Simulation summary

Crystal & Symmetry & Functional & Density of states at the Fermi level [per eV per atom] \\
\hline
Ir2Al3 & P-3m1 & r2SCAN meta-GGA & 0.55 \\
rhombohedral Sc$_{3}$CrFe$_{8}$ & R3m & r2SCAN meta-GGA & 0.79 \\
Y2CoB6 & Pbam & r2SCAN meta-GGA & 0.20 \\
Y3Pd2Si4 & C2/m & r2SCAN meta-GGA & 0.38 \\
CrNi3Ir & P21/m & r2SCAN meta-GGA & 1.11 \\
rhombohedral Ag$_{3}$SnTe$_{3}$ & R$\bar{3}$ & r²SCAN+rVV10 & 0.25 \\
orthorhombic U$_{2}$TiS$_{5}$ & Pnma & r2SCAN meta-GGA & 0.23 \\
rhombohedral BaSn$_{3}$As$_{3}$ & R$\bar{3}$ & r²SCAN+rVV10 & 0.13 \\
monoclinic Cu$_{8}$Au$_{3}$ & C2/m & r2SCAN meta-GGA & 0.28 \\
tetragonal Hf$_{2}$ZrMn & P4/mmm & r2SCAN meta-GGA & 0.97 \\
orthorhombic Ba$_{8}$SrIn$_{2}$ & Imm2 & r2SCAN meta-GGA & 0.71 \\
rhombohedral BaAgAu$_{4}$In$_{2}$ & R$\bar{3}$m & r2SCAN meta-GGA & 0.39 \\
monoclinic MgIn$_{4}$Ga & C2/m & r2SCAN meta-GGA & 0.39 \\
Mg5AgSn4 & P4/mmm & r2SCAN meta-GGA & 0.37 \\
orthorhombic Ca$_{2}$Pd$_{2}$ZnAl & Ibam & r2SCAN meta-GGA & 0.51 \\
Cu6Au2Ge & P2/m & r2SCAN meta-GGA & 0.29 \\
orthorhombic ZrPtZn$_{2}$ & Cmcm & r2SCAN meta-GGA & 0.60 \\
monoclinic BaIr$_{2}$In$_{8}$ & C2/m & r2SCAN meta-GGA & 0.31 \\
monoclinic ScZn$_{4}$Al & C2/m & r2SCAN meta-GGA & 0.29 \\
NaAg2OsCl8 & P2/m & r²SCAN+rVV10 & 0.20 \\
orthorhombic SrAg$_{2}$In$_{5}$ & Immm & r2SCAN meta-GGA & 0.31 \\
orthorhombic ZrFe$_{5}$B$_{2}$ & Immm & r2SCAN meta-GGA & 0.31 \\
tetragonal PrScGe & I4/mmm & r2SCAN meta-GGA & 0.49 \\
SrY2Mg3 & P4/mmm & r2SCAN meta-GGA & 0.87 \\